Calculated properties

orthorhombic Ca<sub>2</sub>Pd<sub>3</sub>Al<sub>5</sub> (No. 72)
functional: r²SCAN
imaginary part of the interband dielectric function at 3 eV: 8.5
imaginary part of the interband dielectric function at 5 eV: 6.3

monoclinic Rh<sub>3</sub>Zn<sub>2</sub>In<sub>2</sub> (No. 12)
functional: r²SCAN
closest Rh–Zn contact distance: 2.53 Å
closest Rh–In contact distance: 2.67 Å

cubic MgCd<sub>3</sub>O<sub>4</sub> (No. 215), +1.5% uniaxial strain along [110]
functional: MACE-MPA-0+D3(BJ) (machine-learned potential)
mean atomic volume: 15.3 Å3/atom

AlGaIn6N6As2 (Cm)
functional: SG4
remark: doubtful: it includes the strain energy of another functional's geometry
formation energy from the elements: -0.01 eV/atom

hexagonal Co<sub>2</sub>Ag<sub>2</sub>GaSb (No. 187)
functional: GGA-PBEsol
mean density of states in a window of roughly ±0.2 eV centred on E<sub>F</sub>: 0.822 states/eV per atom

tetragonal RbLiHgTe<sub>2</sub> (No. 119)
functional: AM05
formation energy from the elements: -0.83 eV/atom

tetragonal BaMg<sub>2</sub>NiIn (No. 123)
functional: r²SCAN
number of 5p electrons per barium atom in filled states: 6.0
Ba 5p-band center vs. E<sub>F</sub> (occupied states): -14.02 eV
number of 3d electrons per nickel atom in filled states: 9.1
Ni 3d-band center vs. E<sub>F</sub> (occupied states): -1.92 eV
number of 5s electrons per indium atom in filled states: 1.6
In 5s-band center vs. E<sub>F</sub> (occupied states): -5.50 eV

hexagonal Mg<sub>7</sub>Mn (No. 187)
functional: r2SCAN with spin–orbit coupling
magnetic anisotropy field H<sub>K</sub>: 0.15 T
hardness parameter κ: 0.51
theoretical (BH)_max: 17 kJ/m³
spin magnetization μ₀M: 0.29 T

tetragonal Ba<sub>3</sub>V<sub>2</sub>O<sub>7</sub> (No. 139)
functional: SOGGA11
mean density of states in a window of roughly ±0.4 eV centred on E<sub>F</sub>: 0.383 states/eV per atom
spin polarization near the Fermi level: 9.60 %
largest single-site spin moment (m<sub>max</sub>): 0.188 μB

rhombohedral K<sub>2</sub>IrTa<sub>3</sub>O<sub>12</sub> (No. 166)
functional: HSE06
max. abs. magnetic moment per Ir atom (within atomic spheres): 0.84 μB
max. abs. magnetic moment per O atom (within atomic spheres): 0.11 μB

tetragonal Cu<sub>2</sub>InSnS<sub>4</sub> (No. 121)
functional: r²SCAN
T<sub>lum</sub> (film thickness 10 nm): 71 %
spectral extent of optical hyperbolicity: 0.17 eV
average interband contribution to Im(ε) in the 800–2500 nm range: 2.7

tetragonal FeCo<sub>2</sub>Ir (No. 123), 193Ir Mössbauer parameters
functional: r²SCAN
Ir Mössbauer shift δ (w.r.t. Ir metal): 0.52 mm/s

Ag5AuTe6 (C2/m)
functional: r2SCAN+rVV10
unscreened Drude ħω_p: 5.21 eV
minimum principal-axis bare plasma energy ħω_p,min: 4.13 eV
energy of the lowest-lying plasmon: 2.45 eV
transparency window width above the plasmon energy: 0.00 eV
plasmonic figure of merit −ε′/ε″ at 633 nm: 2.5
α<sub>s</sub> (opaque sample): 29 %

Ti2VB4 (Immm)
functional: r²SCAN
average Ti Bader charge: 1.27 e
average V Bader charge: 1.31 e
average B Bader charge: -0.96 e

cubic KBr(100) covered by tetragonal Si<sub>3</sub>Ge(112) [diamond structure (110)]
functional: r2SCAN+rVV10
interfacial work of separation: 0.195 J/m^2
smallest cross-interface atomic separation: 3.28 Å
interfacial dipole: 0.564 eV

MnBr3 (R-3), spins ferromagnetic
functional: HSE06
magnetization M: 1.00 Bohr magnetons per atom